Computed values

K2SrUSe4 [P2/m]; r2SCAN+rVV10; Bader partial charge averaged over K sites: 0.80 e; Bader partial charge averaged over Sr sites: 1.49 e; Bader partial charge averaged over U sites: 2.01 e; Bader partial charge averaged over Se sites: -1.28 e
tetragonal Ga2PBi [P-4m2, tetragonal]; r2SCAN; density ρ: 6.152 g/cm3; mean distance to the closest neighbouring atom: 2.500 Å; unit-cell parameter a: 4.150 Å; lattice parameter c: 5.946 Å; Bi-site bond length averaged over the 4 nearest neighbours: 2.673 Å
tetragonal FeCo2Zn [P4/mmm, tetragonal]; r2SCAN; unscreened Drude plasma energy: 5.85 eV; lowest unscreened intraband plasma energy over electric-field directions: 5.44 eV; lowest plasmon energy ħω_pl: 15.42 eV; −ε1/ε2 at 633 nm: 0.33; opaque-surface solar absorptance α_sol: 35 %; light transmittance τv of a 10 nm layer: 23 %
L10 CoPt [P4/mmm]; r2SCAN, Reuss's bound at 300 K; BR (300 K, r2SCAN): 211.2 GPa